Simulation summary

Zr3Ta2Ge3 in P63/mcm was studied in DFT-r2SCAN, where its hull distance equals 33 meV atom⁻¹, its cohesive energy equals 6.32 eV atom⁻¹, its N(EF) equals 0.54 per eV per atom, its Sommerfeld constant without mass enhancement equals 10.16 mJ/(mol K²), its mass density equals 9.59 g/cm^3 and its DFT+SOC formation energy equals -0.744 eV atom⁻¹.

GaIn2Y2 in C2/m, no. 12 was studied in DFT-r2SCAN, where its hull distance equals 67 meV atom⁻¹, its cohesive energy equals 3.79 eV atom⁻¹, its N(EF) equals 0.62 per eV per atom, its Sommerfeld constant without mass enhancement equals 7.30 mJ/(mol K²) and its mass density equals 6.36 g/cm^3.